{"formula": "La2PtGe2", "sg": "I41md", "xc": "a learned potential, harmonic, on a structure that the potential relaxed and DFT didn't", "lowest optical phonon at Γ (negative if imaginary) by a learned potential [cm⁻¹]": 20, "highest phonon at Γ without the LO shift by a learned potential [cm⁻¹]": 243, "lowest phonon among the waves that double the cell (negative if imaginary) by a learned potential [cm⁻¹]": -14, "most imaginary phonon (negative, or 0 if there is none) by a learned potential [cm⁻¹]": -14, "top of the phonon spectrum by a learned potential [cm⁻¹]": 243}
{"formula": "In4PS3", "sg": "I4/mmm", "xc": "a learned potential, harmonic, on a structure that the potential relaxed and DFT didn't", "lowest optical phonon at Γ (negative if imaginary) by a learned potential [cm⁻¹]": 64, "highest phonon at Γ without the LO shift by a learned potential [cm⁻¹]": 272, "lowest phonon among the waves that double the cell (negative if imaginary) by a learned potential [cm⁻¹]": -63, "most imaginary phonon (negative, or 0 if there is none) by a learned potential [cm⁻¹]": -63, "top of the phonon spectrum by a learned potential [cm⁻¹]": 272}
{"formula": "Cu3TaTe3S", "sg": "R3m", "xc": "a learned potential, harmonic, on a structure that the potential relaxed and DFT didn't", "lowest optical phonon at Γ (negative if imaginary) by a learned potential [cm⁻¹]": 59, "highest phonon at Γ without the LO shift by a learned potential [cm⁻¹]": 395, "lowest phonon among the waves that double the cell (negative if imaginary) by a learned potential [cm⁻¹]": 34, "most imaginary phonon (negative, or 0 if there is none) by a learned potential [cm⁻¹]": 0, "top of the phonon spectrum by a learned potential [cm⁻¹]": 401, "mean phonon frequency by a learned potential [cm⁻¹]": 151}
{"formula": "LuIrO4", "sg": "Pnnm", "xc": "PET-OMat, harmonic, on a structure that the potential relaxed and DFT didn't", "lowest optical phonon at Γ (negative if imaginary) by a learned potential [cm⁻¹]": 67, "highest phonon at Γ without the LO shift by a learned potential [cm⁻¹]": 670, "lowest phonon among the waves that double the cell (negative if imaginary) by a learned potential [cm⁻¹]": 36, "most imaginary phonon (negative, or 0 if there is none) by a learned potential [cm⁻¹]": 0, "top of the phonon spectrum by a learned potential [cm⁻¹]": 671, "mean phonon frequency by a learned potential [cm⁻¹]": 341}